Computed values

At the DFT-r2SCAN level, Pd3Ag5 in R-3m, no. 166 shows a unit cell volume (hexagonal axes) of 390.0 Å³, a number of formula units Z of 3 and a volume per atom of 16.25 Å³.
At the optB86b-vdW level, WAs2Te2 in P3m1, no. 156 shows a conventional cell volume (Z = 1) of 128.3 Å³ and a volume per atom of 25.66 Å³.